DFT results

| crystal | space group | functional | plasma energy of the conductivity under 0.5 eV by DMFT [eV] |
|---|---|---|---|
| Mg7N16Ti9 | P2/m | r²SCAN+DMFT at 600 K with no U on the anions, paramagnetic, from the conductivity under 0.5 eV | 2.87 |